We ran r2SCAN+rVV10 on orthorhombic Ba3ThSe7 (Imm2) and found that its vibrational free energy (50 K) is 20 meV/atom, its vibrational free energy (100 K) is 13 meV/atom, its vibrational free energy (200 K) is -15 meV/atom, its vibrational free energy (298 K) is -54 meV/atom, its vibrational free energy (600 K) is -220 meV/atom and its vibrational free energy (1000 K) is -499 meV/atom.